Calculated properties

With r2SCAN meta-GGA, we obtain for YNiIrGe2 (space group I-4m2) an occupation n_4s per Ge atom of 1.3, an occupied Ge 4s band center relative to the Fermi level of -9.89 eV, an occupation n_4p per Ge atom of 3.0 and an occupied Ge 4p band center relative to the Fermi level of -4.16 eV.
With r2SCAN meta-GGA, we obtain for Pt3RhSc2Si4 (space group P-4m2) an occupation n_3d per Sc atom of 1.8, an occupied Sc 3d band center relative to the Fermi level of -2.25 eV, an occupation n_4d per Rh atom of 8.4, an occupied Rh 4d band center relative to the Fermi level of -3.46 eV, an occupation n_5d per Pt atom of 8.9 and an occupied Pt 5d band center relative to the Fermi level of -4.94 eV.
Calculations on TaRhCa2O6 (space group P21/c) with r2SCAN meta-GGA yield an occupation n_4d per Rh atom of 7.3, a centre of gravity of the occupied Rh 4d states with respect to the top of the valence band of -2.38 eV, an occupation n_5d per Ta atom of 2.4, a centre of gravity of the occupied Ta 5d states with respect to the top of the valence band of -5.07 eV, an occupation n_2p per O atom of 5.1 and a centre of gravity of the occupied O 2p states with respect to the top of the valence band of -3.74 eV.
Calculations on TiP2Se6 (space group Fdd2) with r²SCAN+rVV10 yield an occupation n_3d per Ti atom of 2.6, a centre of gravity of the occupied Ti 3d states with respect to the top of the valence band of -2.17 eV, an occupation n_3p per P atom of 3.0, an occupation n_4p per Se atom of 4.4 and a centre of gravity of the occupied Se 4p states with respect to the top of the valence band of -2.22 eV.
With r2SCAN meta-GGA, we obtain for In4Ag4Ca3 (space group Immm) an occupation n_4d per Ag atom of 9.8, an occupied Ag 4d band center relative to the Fermi level of -5.27 eV, an occupation n_5s per In atom of 1.4, an occupied In 5s band center relative to the Fermi level of -5.59 eV, an occupation n_5p per In atom of 2.7 and an occupied In 5p band center relative to the Fermi level of -2.55 eV.
Calculations on ZnCrY2C (space group P4/mmm) with r2SCAN meta-GGA yield an occupation n_4d per Y atom of 2.2, an occupied Y 4d band center relative to the Fermi level of -2.15 eV, an occupation n_3d per Cr atom of 4.9, an occupied Cr 3d band center relative to the Fermi level of -2.40 eV, an occupation n_3d per Zn atom of 9.9 and an occupied Zn 3d band center relative to the Fermi level of -7.14 eV.
Calculations on Cu5Ni5La2 (space group Pmmm) with r2SCAN meta-GGA yield an occupation n_3d per Cu atom of 9.7 and an occupied Cu 3d band center relative to the Fermi level of -3.17 eV.
With r2SCAN meta-GGA, we obtain for AgBa3F7 (space group Cmcm) an occupation n_4d per Ag atom of 9.9, a centre of gravity of the occupied Ag 4d states with respect to the top of the valence band of -1.35 eV, an occupation n_5p per Ba atom of 5.9, a centre of gravity of the occupied Ba 5p states with respect to the top of the valence band of -10.97 eV, an occupation n_2p per F atom of 5.8 and a centre of gravity of the occupied F 2p states with respect to the top of the valence band of -3.37 eV.
With r2SCAN meta-GGA, we obtain for AlLa3Ge (space group Fmmm) an occupation n_5d per La atom of 2.2, an occupied La 5d band center relative to the Fermi level of -1.77 eV, an occupation n_4f per La atom of 0.2, an occupied La 4f band center relative to the Fermi level of -1.17 eV, an occupation n_3p per Al atom of 2.1 and an occupied Al 3p band center relative to the Fermi level of -1.58 eV.
Calculations on Ir2Mg2Si (space group Immm) with r2SCAN meta-GGA yield an occupation n_5d per Ir atom of 8.4, an occupied Ir 5d band center relative to the Fermi level of -3.08 eV, an occupation n_3p per Si atom of 2.9 and an occupied Si 3p band center relative to the Fermi level of -4.78 eV.
With r2SCAN meta-GGA, we obtain for Sn2Ba4O (space group P21/m) an occupation n_5p per Ba atom of 5.9, an occupied Ba 5p band center relative to the Fermi level of -14.26 eV, an occupation n_5s per Sn atom of 1.7, an occupied Sn 5s band center relative to the Fermi level of -6.77 eV, an occupation n_5p per Sn atom of 3.8 and an occupied Sn 5p band center relative to the Fermi level of -1.34 eV.
Calculations on Cu2BiRbF8 (space group I422) with r²SCAN+U yield an occupation n_3d per Cu atom of 9.1, a centre of gravity of the occupied Cu 3d states with respect to the top of the valence band of -2.74 eV, an occupation n_2p per F atom of 5.7 and a centre of gravity of the occupied F 2p states with respect to the top of the valence band of -2.51 eV.